First-principles data

At the GGA-PBEsol level, cubic Cu3AuSn4Sb4 [#215] shows a unit-cell volume (12 atoms) of 279.1 Å³.